Computed values

Q: What does DFT (r2SCAN) give for tetragonal Mn₂PtIn₃ in P4/mmm?
A: The cell volume is 108.9 Å³ and the number of atoms in the cell is 6.

Task: estimate the hybrid DFT (HSE06) result for triclinic Sr₃Al₂O₆ in P1.
Answer: volume of the unit cell (Z = 1) 189.1 Å³

Task: estimate the DFT (r2SCAN) result for trigonal NiAgSn₂ in P3̄m1.
Answer: unit cell volume 79.28 Å³ and number of atoms in the cell 4

Q: What does PET-OMat-S (machine-learned potential) give for cubic ZrCo₇ in Fm3̄m?
A: The unit cell volume (Z = 4) is 384.9 Å³.

Task: estimate the DFT (LDA) result for trigonal In₅AlP₄As₂ in P3m1.
Answer: unit cell volume (12 atoms) 298.9 Å³ and volume per atom 24.91 Å³

Q: What does r2SCAN+rVV10+SOC give for monoclinic AgC₅N₆H₃ in P2₁/c?
A: The unit cell volume is 612.2 Å³ and the number of atoms in the cell is 60.

Task: estimate the PET-OMat-S+D3(BJ) (machine-learned potential) result for orthorhombic In₂Al₂P₃As in Pmm2.
Answer: cell volume (8 atoms) 186.9 Å³

Q: What does DFT (r2SCAN) give for tetragonal Nb₄CO₂N in P4/mmm?
A: The volume of the conventional unit cell (16 atoms) is 185.2 Å³ and the volume per atom is 11.58 Å³.

Task: estimate the DFT (r2SCAN) result for monoclinic CsBiO₂ in C2/c.
Answer: cell volume 393.3 Å³ and number of formula units Z 4

Q: What does DFT (LDA) give for monoclinic Mo₂S₃Se in C2/m?
A: The volume of the conventional unit cell is 422.8 Å³ and the number of formula units Z is 4.

Q: What does SCAN give for hcp Au in P63/mmc?
A: The unit cell volume (2 atoms) is 34.94 Å³ and the volume per atom is 17.47 Å³.

Task: estimate the DFT (r2SCAN) result for beta-BaCu₄S₃.
Answer: unit cell volume (32 atoms) 574.4 Å³

Q: What does DFT (PBE) give for cubic GdIr₂ in Fd3̄m?
A: The volume of the unit cell is 440.2 Å³ and the number of formula units Z is 8.

Task: estimate the revPBE result for tetragonal WMoO₆ in P4/mmm.
Answer: volume of the conventional unit cell 112.9 Å³, number of atoms in the cell 8 and volume per atom 14.12 Å³

Q: What does SevenNet-l3i5 (machine-learned potential) give for trigonal Ga₃AlSbAs₃ in P3m1?
A: The volume of the conventional unit cell is 201.3 Å³ and the number of formula units Z is 1.

Q: What does MACE-MPA-0+D3(BJ) (machine-learned potential) give for tetragonal AuCl in P4₂/ncm?
A: The volume of the conventional unit cell is 204.4 Å³ and the number of formula units Z is 4.

Task: estimate the DFT (r2SCAN) result for Pb4Se3Te in Cm (remark: doubtful: the cells may differ in a second way, such as a distortion that only some of them made, so their differences needn't come from the stated change).
Answer: conventional cell volume 499.4 Å³ and number of formula units Z 2

Task: estimate the DFT (r2SCAN) result for orthorhombic TiSi₂S₄Cl₃ in Pmma.
Answer: unit cell volume (20 atoms) 687.6 Å³

Q: What does PET-OMat-S (machine-learned potential) give for Ba2FeMoSe6 in I4/m?
A: The conventional cell volume (Z = 2) is 519.5 Å³.

Task: estimate the PET-OMat-S (machine-learned potential) result for orthorhombic Y₃Au₄As₄ in Immm.
Answer: unit cell volume (22 atoms) 481.2 Å³

Task: estimate the DFT (r2SCAN) result for tetragonal LaAl₁₁ in I4₁/amd.
Answer: volume of the conventional unit cell (Z = 4) 868.3 Å³

Q: What does r2SCAN+rVV10 give for trigonal Cr₂SnTe₅ in P3?
A: The unit cell volume is 1990 Å³, the number of atoms in the cell is 72 and the volume per atom is 27.64 Å³.

Q: What does r2SCAN+rVV10 give for LiB2N2 in Cm?
A: The volume of the unit cell is 355.2 Å³ and the number of atoms in the cell is 40.

Q: What does RPBE give for orthorhombic HfNbB₄ in Immm?
A: The cell volume is 117.4 Å³ and the number of formula units Z is 2.